Simulation summary

- K2USb2Se6 (C2/m): r²SCAN+rVV10 effective mass of electrons 24.00 m_0
- Rb2MgSn (Cmcm): r2SCAN meta-GGA effective mass of electrons 0.29 m_0